First-principles data

Task: estimate the r²SCAN+rVV10 with HSE06 band edges result for P42/mnm SnO2(100) on P63mc BeO(11-20).
Answer: VBM of SnO2 relative to BeO -0.21 eV and CBM of SnO2 relative to BeO -6.96 eV

Task: estimate the the study of adsorption in HSE06 (starting from r²SCAN's structures) result for NaNd(SO4)2 (010) (space group P-1).
Answer: ΔE_ads(H2O) at the HSE06 level -0.88 eV, ΔE_ads(NH3) at the HSE06 level -0.97 eV and H2O adsorption energy minus NH3 adsorption energy with the HSE06 hybrid functional 0.08 eV

Task: estimate the r2SCAN result for Ru2PdZn9 (space group P4/mmm).
Answer: B0 147 GPa

Task: estimate the r²SCAN+U result for AgNi2F6 (space group P-1).
Answer: bulk/shear modulus ratio 2.77, compressional wave velocity 4.26 km/s, shear-wave speed cs 2.10 km/s, vm 2.36 km/s, characteristic Debye temperature Θ 301 K and κ_min 0.87 W m-1 K-1

Q: What does PBEsol give for Sm6IrO12 (space group R-3) (cell parameters taken from La6IrO12)?
A: The calculated VBM–CBM gap is 0.00 eV.

Q: What does HISS give for Y3Pd2Cd (space group P4/mmm)?
A: The N(E) within ~0.2 eV of EF is 0.647 states/eV per atom.

Task: estimate the r2SCAN result for Al2SiSe (space group I-42d).
Answer: optical dielectric constant 8.94, ionic dielectric constant 2.83, real part of the refractive index 2.99, birefringence Δn 0.056, normal-incidence reflectivity from ε∞ 0.249 and αel 16.2 Å³ per formula unit

Task: estimate the r2SCAN result for K6U5V2O23 (space group P21/c).
Answer: 3d orbital population per V atom (occupied states) 2.9, VBM-referenced center of mass of the occupied V 3d partial DOS -3.52 eV, 2p orbital population per O atom (occupied states) 4.6 and VBM-referenced center of mass of the occupied O 2p partial DOS -2.43 eV